DFT results

When orthorhombic VOs2FeO8 in Cmcm, #63 is calculated with PBE+U (remark: another spin order may be lower), the magnetic moment per formula unit is 4.86 μB.
We ran r2SCAN+rVV10 on monoclinic AlAsO4 in P2/c, #13 and found that its magnetic moment per formula unit is 0.00 μB.
When CsCa23Zr3TaO32 in Fmm2 is calculated with r2SCAN0, the magnetic moment per formula unit is 0.00 μB.
When orthorhombic Sr2Ba2SiTe2 in I212121, #24 is calculated with r2SCAN+rVV10, the magnetic moment per formula unit is 0.00 μB.